First-principles data

With r²SCAN+rVV10, we obtain for orthorhombic RbMnThS₃ [Cmcm] a convex hull distance ΔE_hull of 63 meV/atom, a cohesive energy of the solid of 5.01 eV atom⁻¹, a N(E_F) of 0.20 per eV per atom, a bare Sommerfeld coefficient of 2.82 mJ/(mol K²), a ρ of 4.90 g/cm3 and a heat of formation with spin-orbit effects included of -1.692 eV atom⁻¹.